Computed values

At the r²SCAN0 level, Ca2Al2Se5 [#46] shows a conventional cell volume (36 atoms) of 876.1 Å³.
At the r²SCAN-L level, InTiPt6 [#123] shows a conventional cell volume (Z = 1) of 127.8 Å³.
At the DFT-PBEsol level, ferroelectric LiNbO3 shows a conventional cell volume (hexagonal axes) of 315.2 Å³ and a number of formula units Z of 6.
According to r²SCAN+rVV10, NaNb6Ge6Sb6 [Amm2] has a conventional cell volume (38 atoms) of 760.0 Å³ and a volume per atom of 20.00 Å³.